Q: What does r2SCAN meta-GGA give for Al5Co4Zn (P4/mmm, #123)?
A: The reflectivity (450 nm) is 46 %, the reflectivity (550 nm) is 54 %, the reflectivity (633 nm) is 51 % and the reflectivity (650 nm) is 52 %.

Q: What does r2SCAN+rVV10 give for AgCsHfSe3 (P21/m, #11)?
A: The bulk modulus B_0 is 33 GPa.

Q: What does r2SCAN+rVV10 give for ClCsFI (R3m, #160)?
A: The energy offset between the first and second valence bands is 0.00 eV.

Task: estimate the r2SCAN meta-GGA result for a disordered solid solution of (GdxY1−x)2Ti2O7 (x = 0.875) (Fd-3m, #227).
Answer: E_form -3.60 eV atom⁻¹

Q: What does r2SCAN+U give for GdCoO3 (Pnma)?
A: The μ_0M_s is 0.77 T.

Task: estimate the r2SCAN meta-GGA result for Sc3SiSe2 (C2/c).
Answer: free-carrier plasma frequency 3.8 eV, rms Fermi velocity 0.59 ×10⁶ m/s, logarithmic average phonon frequency ω_log 23 meV, coupling-weighted RMS phonon energy 26 meV, λ⟨ω²⟩ 150 meV² and phonon energy ħω where cumulative λ(ω) reaches λ/2 24 meV

Q: What does r2SCAN+rVV10 give for C26H36N4O8Zn (P-1)?
A: The mean Bader effective charge Q_B of N is -1.21 e, the mean Bader effective charge Q_B of H is 0.19 e, the mean Bader effective charge Q_B of Zn is 1.39 e, the mean Bader effective charge Q_B of C is 0.26 e and the mean Bader effective charge Q_B of O is -1.27 e.

Q: What does r2SCAN meta-GGA give for the (110) surface plane of AsHS2 (Pna21, #33)?
A: The surface energy is 0.07 J m⁻².